Simulation summary

When Na2AgCuCl5 (Cmc21) is calculated with r2SCAN+U, the avg. Bader charge (Na) is 0.90 e, the avg. Bader charge (Ag) is 0.72 e, the avg. Bader charge (Cu) is 0.84 e and the avg. Bader charge (Cl) is -0.67 e. When ZrPd14Au (P4/mmm) is calculated with r²SCAN, the avg. Bader charge (Zr) is 1.83 e, the avg. Bader charge (Pd) is -0.12 e and the avg. Bader charge (Au) is -0.16 e. We ran r2SCAN+rVV10 on LaPI (C2/m) and found that its avg. Bader charge (La) is 1.78 e, its avg. Bader charge (P) is -1.10 e and its avg. Bader charge (I) is -0.68 e. When Sr6PN2Cl3 (C2/m) is calculated with r2SCAN+rVV10, the avg. Bader charge (Sr) is 1.44 e, the avg. Bader charge (P) is -2.00 e, the avg. Bader charge (N) is -2.01 e and the avg. Bader charge (Cl) is -0.88 e. We ran r²SCAN on Ti2CaSrO6 (Pmc21) and found that its avg. Bader charge (Sr) is 1.61 e, its avg. Bader charge (Ca) is 1.62 e, its avg. Bader charge (Ti) is 2.33 e and its avg. Bader charge (O) is -1.32 e. When NiCo (Pmma) is calculated with r²SCAN, the avg. Bader charge (Co) is 0.15 e and the avg. Bader charge (Ni) is -0.15 e. We ran r²SCAN on Ir3CoLa2As4 (P-4m2) and found that its avg. Bader charge (La) is 1.60 e, its avg. Bader charge (Co) is 0.16 e, its avg. Bader charge (Ir) is -0.82 e and its avg. Bader charge (As) is -0.22 e. We ran r2SCAN+rVV10 on PdRbHBr6 (P-1) and found that its avg. Bader charge (Rb) is 0.87 e, its avg. Bader charge (Pd) is 0.69 e, its avg. Bader charge (H) is 0.28 e and its avg. Bader charge (Br) is -0.31 e. When Al7Ag2Yb3 (R-3m) is calculated with r²SCAN, the avg. Bader charge (Yb) is 1.28 e, the avg. Bader charge (Ag) is -1.47 e and the avg. Bader charge (Al) is -0.13 e. When Mg(AsF6)2 (P-1) is calculated with r2SCAN+rVV10, the avg. Bader charge (Mg) is 1.81 e, the avg. Bader charge (As) is 3.27 e and the avg. Bader charge (F) is -0.70 e. We ran r2SCAN+rVV10 on Sr2GeS4 (Pnma) and found that its avg. Bader charge (Sr) is 1.57 e, its avg. Bader charge (Ge) is 1.46 e and its avg. Bader charge (S) is -1.15 e. When Tl5PSe4Br2 (Amm2) is calculated with r2SCAN+rVV10, the avg. Bader charge (Tl) is 0.59 e, the avg. Bader charge (P) is 0.53 e, the avg. Bader charge (Se) is -0.53 e and the avg. Bader charge (Br) is -0.66 e. We ran r2SCAN+rVV10 on C22H44N2O4 (P-1) and found that its avg. Bader charge (C) is 0.29 e, its avg. Bader charge (H) is 0.03 e, its avg. Bader charge (O) is -1.22 e and its avg. Bader charge (N) is -1.32 e. When PtPd3Sr4 (Pmm2) is calculated with r²SCAN, the avg. Bader charge (Sr) is 1.31 e, the avg. Bader charge (Pd) is -1.24 e and the avg. Bader charge (Pt) is -1.51 e. We ran r2SCAN+rVV10 on ZrTeS (R3m) and found that its avg. Bader charge (Zr) is 1.96 e, its avg. Bader charge (Te) is -0.81 e and its avg. Bader charge (S) is -1.15 e. When Sc4SnN3 (P63/mmc) is calculated with r²SCAN, the avg. Bader charge (Sc) is 1.73 e, the avg. Bader charge (Sn) is -1.10 e and the avg. Bader charge (N) is -1.94 e. When URb2Sb2S6 (C2/m) is calculated with r2SCAN+rVV10, the avg. Bader charge (Rb) is 0.82 e, the avg. Bader charge (U) is 2.10 e, the avg. Bader charge (Sb) is 1.31 e and the avg. Bader charge (S) is -1.06 e. When Nb2Ti5Zr (Fmm2) is calculated with r²SCAN, the avg. Bader charge (Zr) is 0.25 e, the avg. Bader charge (Ti) is 0.44 e and the avg. Bader charge (Nb) is -1.22 e. When SnLa2Te5 (Pbam) is calculated with r2SCAN+rVV10, the avg. Bader charge (La) is 1.72 e, the avg. Bader charge (Sn) is 0.81 e and the avg. Bader charge (Te) is -0.85 e. When UAc2Ca3As6 (C2/m) is calculated with r2SCAN+rVV10, the avg. Bader charge (Ca) is 1.45 e, the avg. Bader charge (Ac) is 1.81 e, the avg. Bader charge (U) is 1.76 e and the avg. Bader charge (As) is -1.62 e. When EuRa6Cl2F12 (P-6) is calculated with r²SCAN, the avg. Bader charge (Ra) is 1.73 e, the avg. Bader charge (Eu) is 1.70 e, the avg. Bader charge (Cl) is -0.83 e and the avg. Bader charge (F) is -0.87 e. We ran r2SCAN+rVV10 on PdBaAs (P63/mmc) and found that its avg. Bader charge (Ba) is 1.31 e, its avg. Bader charge (Pd) is -0.51 e and its avg. Bader charge (As) is -0.80 e. We ran r²SCAN on AuMoTa2 (P4/mmm) and found that its avg. Bader charge (Ta) is 0.93 e, its avg. Bader charge (Mo) is -0.47 e and its avg. Bader charge (Au) is -1.39 e. When Ag4RuSc5 (P4/mmm) is calculated with r²SCAN, the avg. Bader charge (Sc) is 1.53 e, the avg. Bader charge (Ru) is -1.85 e and the avg. Bader charge (Ag) is -1.45 e.